DFT results

formula	symmetry	theory	result
ordered Ba0.5Sr0.5Pt	P-6m2	r²SCAN+rVV10	formation energy -0.8 eV per atom
LiMo3AsS5	Cm	r2SCAN meta-GGA	formation energy -0.9 eV per atom
YLiSe2	P3m1	r²SCAN+rVV10	density 4.22 g/cm³; cohesive energy 4.77 eV/atom
AlGa2P2Sb	I-4m2	GGA-PBEsol	transverse speed of sound in a polycrystal 3.104 km/s; elastic Debye temperature 362.4 K